Simulation summary

tetragonal K8SrTe6 [#121] | r²SCAN+rVV10 | shortest Te–Te distance: 3.05 Å | nearest-neighbour Sr–Te distance: 3.24 Å | nearest-neighbour K–Te distance: 3.56 Å
Hf3Ga3Al2 [Cmcm] | DFT-r2SCAN | interband contribution to ε_2 at 3 eV: 17 | interband contribution to ε_2 at 5 eV: 12
Zr5Zn4Si4 [I4/m] | DFT-r2SCAN | interband contribution to ε_2 at 3 eV: 18 | interband contribution to ε_2 at 5 eV: 13
trigonal Ba3MnTa2O9 (barium manganese tantalate) [#164] | r²SCAN+U and HSE06 | electronic part of the relative permittivity (ε_el): 4.25 | ε_0 − ε_∞: 32.4 | refractive index n: 2.06 | birefringence: 0.018 | reflectivity below the band gap: 0.120 | high-frequency polarizability α_∞: 26.2 Å³ per formula unit